{"formula": "ordered Na0.5Li0.5I", "sg": "Pna2_1", "xc": "r²SCAN+rVV10", "unit cell volume [Å³]": 594.6, "number of atoms in the cell": 16}
{"formula": "BaSr2Ca2Mg", "sg": "I-4m2", "xc": "r2SCAN meta-GGA", "unit cell volume (24 atoms) [Å³]": 1130, "volume per atom [Å³]": 47.10}
{"formula": "Ni3GeSi5", "sg": "Cmce", "xc": "r2SCAN meta-GGA", "unit cell volume [Å³]": 952.6, "number of formula units Z": 8}
{"formula": "W3Al", "sg": "Pm-3n", "xc": "DFT-LDA", "unit cell volume (Z = 2) [Å³]": 118.9}
{"formula": "Ag2BiTeI3", "sg": "Amm2", "xc": "r²SCAN+D4", "unit cell volume [Å³]": 492.8, "number of atoms in the cell": 14}
{"formula": "Cu2Mn2O7", "sg": "Fdd2", "xc": "r²SCAN+U", "unit cell volume (Z = 8) [Å³]": 1038, "volume per atom [Å³]": 11.80}
{"formula": "Cs5H4F", "sg": "R-3m", "xc": "r2SCAN meta-GGA", "unit cell volume (hexagonal axes) [Å³]": 932.9, "number of atoms in the cell": 30}
{"formula": "KTiTaO5", "sg": "Pnma", "xc": "r2SCAN meta-GGA", "unit cell volume (32 atoms) [Å³]": 473.0}